According to DFT (r2SCAN), VP$_{4}$ (space group C2/c, No. 15) has a minimum first-shell distance around P of 2.212 Å and a maximum first-shell bond length around phosphorus of 2.422 Å.